## Cs3NpPu2Se6 (C2/m, monoclinic)
r2SCAN+rVV10 results
hull distance: 4 meV/atom
E_coh per atom: 4.39 eV atom⁻¹
D_calc: 6.53 g/cm³
ΔHf (incl. SOC): -1.788 eV atom⁻¹

## Co2Sn3Se3 (R-3, rhombohedral)
hybrid DFT (HSE06) results
calculated Eg (direct): 1.14 eV

## Co2MnGe (P4/mmm, tetragonal)
DFT (r2SCAN) results
imaginary part of the interband dielectric function at 0.5 eV: 30
imaginary part of the interband dielectric function at 0.75 eV: 30
imaginary part of the interband dielectric function at 1 eV: 26
imaginary part of the interband dielectric function at 1.25 eV: 21
imaginary part of the interband dielectric function at 1.5 eV: 19
imaginary part of the interband dielectric function at 2 eV: 18

## I4/mcm CuAl2(211) on I4/mmm Bi2O2Se(112)
r2SCAN+rVV10 with HSE06 band edges results
remark: this method failed a lab check: a barrier's change between two metals on one substrate
Schottky barrier height for electrons: -0.584 eV
Schottky barrier height for holes: 1.53 eV

## V6AsP (Pm-3)
DFT (PBEsol) results
calculated bandgap: 0.00 eV

## ZnMnGa4Se8 (C2, monoclinic)
r2SCAN+rVV10 and PBEsol+U results
second-order elastic constant C11: 79.8 GPa
second-order elastic constant C12: 36.5 GPa
second-order elastic constant C13: 14.4 GPa
second-order elastic constant C22: 68.3 GPa
second-order elastic constant C23: 36.6 GPa
second-order elastic constant C33: 79.8 GPa

## Fe7PtN2 (Fm-3m, cubic)
DFT (r2SCAN) results
D_calc: 9.14 g/cm³
E_compound − E_competing phases: 11 meV/atom
E_coh per atom: 4.94 eV atom⁻¹
density of states at the Fermi energy: 0.38 per eV per atom

## Ge2SiAs3 (C2/m, monoclinic), at a temperature of 300 K
r2SCAN+rVV10 results
frequency below which phonons contribute 50% of κL: 52 cm⁻¹
frequency below which phonons contribute 90% of κL: 111 cm⁻¹